- CaIrPtGe2 (I-4m2): r2SCAN E above hull 65 meV/atom, atomization energy per atom 5.26 eV per atom, DOS(EF) 0.34 per eV per atom, bare linear specific-heat coefficient γb 4.05 mJ/(mol K²), mass density 10.52 g/cm3, E_form (SOC) -0.714 eV per atom